Computed values

1. KYF4 (I41/amd): DFT (PBE) net magnetization 0.00 μ_B/atom
2. Cs2CuTaS4 (Fddd): hybrid DFT (HSE06) net magnetization 0.00 μ_B/atom
3. ZrNiGa (P-62m): DFT (r2SCAN) net magnetization 0.00 μ_B/atom
4. Nb2InC MAX phase: DFT (LDA) net magnetization 0.00 μ_B/atom
5. Rb3Ni2F8 (Pmma): r2SCAN+U net magnetization 0.00 μ_B/atom
6. rammelsbergite (NiAs2): DFT (r2SCAN) net magnetization 0.00 μ_B/atom
7. Al3PS3 (Pmm2): hybrid DFT (HSE06) net magnetization 0.00 μ_B/atom
8. MoCoAgCu (F-43m): revPBE net magnetization 0.24 μ_B/atom